Computed values

With r2SCAN+rVV10, we obtain for monoclinic LuO$_{9}$Ta$_{3}$ (P2$_{1}$/m) a unit cell volume (26 atoms) of 313.6 Å³. Calculations on BiSi2TaO8 (I-4m2) with MACE-MPA-0 (machine-learned potential) yield a unit cell volume of 285.9 Å³ and a number of atoms in the cell of 24. Calculations on B6As (R-3m) with PET-OMAD-S (machine-learned potential) yield a unit cell volume (hexagonal axes, 42 atoms) of 385.9 Å³. With LDA, we obtain for Y6Pd2LiHg3 (I4mm) a unit cell volume of 525.4 Å³, a number of formula units Z of 2 and a volume per atom of 21.89 Å³. Calculations on Magnéli phase O$_{7}$Ti$_{4}$ with r2SCAN+U yield a unit cell volume (Z = 2) of 236.3 Å³. With r2SCAN+rVV10, we obtain for AlAsS (Pbam) a unit cell volume of 545.5 Å³ and a number of formula units Z of 8. Calculations on thortveitite (O$_{7}$Sc$_{2}$Si$_{2}$) with SevenNet-l3i5 (machine-learned potential) yield a unit cell volume (Z = 2) of 260.2 Å³ and a volume per atom of 11.83 Å³. Calculations on trigonal Hf$_{3}$S$_{4}$Se$_{2}$ (P-3m1) with SevenNet-l3i5+D3(BJ) (machine-learned potential) yield a unit cell volume of 202.9 Å³ and a number of atoms in the cell of 9.